DFT results

According to DFT (r2SCAN), tetragonal Cu₂MgSc₃ in P4/mmm has a resistivity at 300 K (a) of 37 μΩ cm and a resistivity at 300 K (c) of 44 μΩ cm.
According to DFT (r2SCAN), rhombohedral Ag₆In in R3̄ has an absorption of a small sphere in water (400 to 700 nm) of 28 μm²/μm³ and an absorption of a small sphere in water (700 to 1350 nm) of 1.2 μm²/μm³.